Calculated properties

| crystal | space group | theory | energy width of the spin-wave spectrum [meV] |
|---|---|---|---|
| VCrRh6 | P-6m2 | r2SCAN meta-GGA | 238 |